crystal; space group; functional; result
TaNi4Ga; C2/m; DFT (r2SCAN); "C44 67.0 GPa; C55 60.1 GPa; C66 91.7 GPa; C15 35.4 GPa; C25 -37.2 GPa; C35 -0.3 GPa"
SrAgZn2Al; Imm2; DFT (r2SCAN); "C11 96.5 GPa; C12 23.8 GPa; C13 52.3 GPa; C22 99.4 GPa; C23 50.3 GPa; C33 84.0 GPa"
MgP2; Pna21; DFT (r2SCAN); "C11 95.9 GPa; C12 43.0 GPa; C13 44.4 GPa; C22 81.5 GPa; C23 47.5 GPa; C33 81.6 GPa"
HfTi2N2; Immm; DFT (r2SCAN); "C44 109 GPa; C55 171 GPa; C66 130 GPa"
YCoAl4; Cmcm; DFT (r2SCAN); "C44 60.7 GPa; C55 86.8 GPa; C66 73.7 GPa"
Ba3NiZn3; C2/m; DFT (r2SCAN); C46 2.0 GPa
TiZn3Ga3; R-3m; DFT (r2SCAN); "C11 193 GPa; C12 61.7 GPa; C13 41.5 GPa; C33 157 GPa; C44 41.5 GPa; C14 10.5 GPa"
Pt2GaSi; P2_1/m; DFT (r2SCAN); C46 0.7 GPa
platinum digermanide; P-1; DFT (r2SCAN); "C24 7.2 GPa; C25 -12.8 GPa; C26 2.3 GPa; C34 10.4 GPa; C35 30.8 GPa; C36 -8.8 GPa"
Tl4O3; P2_1/m; r2SCAN+rVV10; "C11 47.4 GPa; C12 21.3 GPa; C13 16.4 GPa; C22 84.4 GPa; C23 20.7 GPa; C33 52.5 GPa"
Sc2Al3Si2; C2/m; DFT (r2SCAN); "C44 95.2 GPa; C55 77.7 GPa; C66 76.1 GPa; C15 4.4 GPa; C25 7.4 GPa; C35 10.6 GPa"
YTi2Ir2; I4/mmm; DFT (r2SCAN); "C11 189 GPa; C12 140 GPa; C13 130 GPa; C33 231 GPa; C44 31.8 GPa; C66 58.8 GPa"